r2SCAN meta-GGA run on Sn3Pt4YSr2 (P-4m2) finished: energy above hull = 55 meV/atom, cohesive energy = 4.96 eV/atom, states at Fermi level = 0.42 per eV per atom, unenhanced Sommerfeld coefficient = 9.9 mJ/(mol K²), density = 9.71 g/cm³, formation energy with spin-orbit coupling = -0.909 eV/atom
r²SCAN+rVV10 run on Ca6PtBi2 (P-62m) finished: energy above hull = 50 meV/atom, cohesive energy = 3.57 eV/atom, states at Fermi level = 0.45 per eV per atom, unenhanced Sommerfeld coefficient = 9.45 mJ/(mol K²), density = 5.22 g/cm³, formation energy with spin-orbit coupling = -0.827 eV/atom